DFT results

According to HSE06 hybrid DFT, the (10-10) surface of La3IrNi2Sn3 [P-62m] (12.8 Å film) (remark: doubtful: it includes the strain energy of another functional's geometry) has a surface energy γ of 1.1 J/m^2.